First-principles data

| Crystal | Symmetry | System | Method | Result |
|---|---|---|---|---|
| Tl3CrWCl9 | R3m | - | r2SCAN | energy of formation -1.2 eV/atom |
| LiI | Fm-3m | -1% uniaxial strain along [001] | PBE | lowest optical phonon at the zone centre (negative if imaginary) 97.14 cm⁻¹ |